{"compound": "Pd on Ge(111)", "method": "r²SCAN with HSE06 band edges", "Schottky barrier to the conduction band [eV]": 0.60, "Schottky barrier to the valence band [eV]": 0.06, "measured": "Pd on Ge: Schottky barrier for electrons 0.463 eV (single crystal, (111) face, 2.5e+15 carriers per cm³, 298 K, Sb-doped n-type, mean of Gaussian distribution over contacts, C-V)"}
{"compound": "CsNaGa2H8", "space_group": "#148", "method": "r2SCAN meta-GGA", "average QTAIM charge of Cs [e]": 0.85, "average QTAIM charge of Na [e]": 0.88, "average QTAIM charge of Ga [e]": 1.07, "average QTAIM charge of H [e]": -0.48}
{"compound": "PuSe2", "space_group": "#129", "method": "r2SCAN meta-GGA", "crystal density [g/cc]": 9.30}
{"compound": "MgAl2VO6", "space_group": "P1", "method": "HSE06 hybrid DFT", "computed bandgap [eV]": 3.09}
{"compound": "C9H11Cl3N2O5", "space_group": "#2", "method": "r²SCAN+rVV10", "E_hull [meV per atom]": 343, "E_coh [eV/atom]": 4.47, "crystal density [g/cc]": 1.73}
{"compound": "Ba4TeI4", "space_group": "#12", "method": "r²SCAN+rVV10", "D(EF) [per eV per atom]": 0.45}
{"compound": "Y5Re2O12", "space_group": "#12", "method": "r2SCAN meta-GGA", "Vzz at the Re nucleus [×10²¹ V/m²]": 23.0, "(Vxx − Vyy)/Vzz at the Re site": 0.56, "magnitude of the Re quadrupole coupling constant [MHz]": 1081, "max. NQR freq. (Re) [MHz]": 308}
{"compound": "P-3m1 PtTe2(0001) on P42/mnm MgF2(101)", "method": "r²SCAN+rVV10", "minimum distance across the interface d_min [Å]": 3.04, "interfacial dipole shift [eV]": -0.295}
{"compound": "PbBeZn2Se4", "space_group": "#156", "method": "GLLB-SC", "hole conductivity effective mass (directional harmonic mean) [m_0]": 0.481}
{"compound": "Sc2InSe(10-11) surface", "space_group": "#194", "system": "a half-occupied layer of Se termination above In", "method": "r2SCAN meta-GGA", "vacuum work function [eV]": 3.63}
{"compound": "Li5Ni3Co2O10", "space_group": "P-1", "method": "HSE06 hybrid DFT", "maximum absolute local magnetic moment on Ni (atomic-sphere integration) [μB]": 1.65, "maximum absolute local magnetic moment on Co (atomic-sphere integration) [μB]": 0.99, "maximum absolute local magnetic moment on O (atomic-sphere integration) [μB]": 0.11}
{"compound": "Mg6Ag10Ga", "space_group": "#162", "method": "r2SCAN meta-GGA", "D(EF) [per eV per atom]": 0.31}
{"compound": "Ti4SnTe8", "space_group": "#166", "system": "neutral titanium-site vacancy (site 2 of 2), 26 atoms/cell", "method": "r2SCAN meta-GGA", "remark": "doubtful", "cell spin magnetic moment [μB]": 0.051, "maximum atom-resolved spin moment [μB]": 0.610}
{"compound": "Y2Al3", "space_group": "Fdd2", "method": "r2SCAN meta-GGA", "total magnetic moment per atom [μB per atom]": 0.04}
{"compound": "ordered AuI0.5Br0.5", "space_group": "#13", "method": "r²SCAN+rVV10", "closest Au–Br contact distance [Å]": 2.47, "closest Au–I contact distance [Å]": 2.57}
{"compound": "Cu2HgSiTe2S2", "space_group": "#5", "system": "europium atom occupying a mercury lattice site, at the allowed chemical potentials that minimize its formation energy", "method": "r²SCAN with HSE06 band edges", "defect formation energy at the valence band maximum (q = +1) [eV]": 0.83, "defect formation energy at the valence band maximum (q = 0) [eV]": 0.70, "defect formation energy at the valence band maximum (q = -1) [eV]": 2.36}
{"compound": "Ta2W2O11", "space_group": "#166", "system": "oxygen-site vacancy, 18h site at (0.16, 0.84, 0.08), under the most favorable growth conditions for the defect", "method": "r²SCAN+rVV10 with HSE06 band edges", "remark": "further charges may be stable", "formation energy with the Fermi level at midgap [eV]": 0.86}
{"compound": "Zn4AuCu", "space_group": "#123", "method": "PET-MAD-S 1.6 (machine-learned potential)", "softest optical mode frequency at q = 0 (negative if unstable) [cm⁻¹]": 73.80}
{"compound": "MnCoPdAl", "space_group": "#216", "method": "r2SCAN meta-GGA", "⟨V_Bader⟩(Mn) [Å³]": 10.8, "⟨V_Bader⟩(Co) [Å³]": 14.8, "⟨V_Bader⟩(Pd) [Å³]": 20.5, "⟨V_Bader⟩(Al) [Å³]": 6.6}
{"compound": "Cu3MgFe2O8", "space_group": "R-3m", "method": "r2SCAN meta-GGA", "closest Fe–O contact distance [Å]": 1.86, "closest Cu–O contact distance [Å]": 1.99, "closest Mg–O contact distance [Å]": 2.05}
{"compound": "Sr2AgAl3Ge4", "space_group": "#115", "method": "r2SCAN meta-GGA", "average interband ε₂ between 800 and 2500 nm": 17}
{"compound": "InGe2NbO8", "space_group": "I-4m2", "method": "r2SCAN meta-GGA", "computed logarithmic volume derivative of the minimum direct bandgap [eV]": -2.50, "modulus of hydrostatic compression [GPa]": 213}
{"compound": "Nb6C5N", "space_group": "P-31m", "method": "PET-OMAD-S (machine-learned potential)", "remark": "without LO-TO splitting", "maximum zone-center phonon frequency (no LO-TO splitting) [cm⁻¹]": 720}
{"compound": "LaNi12B6", "space_group": "Cmc21", "method": "r2SCAN meta-GGA", "Vzz at the La nucleus [×10²¹ V/m²]": -4.96, "(Vxx − Vyy)/Vzz at the La site": 0.59, "magnitude of the La quadrupole coupling constant [MHz]": 24.7, "max. NQR freq. (La) [MHz]": 5.11}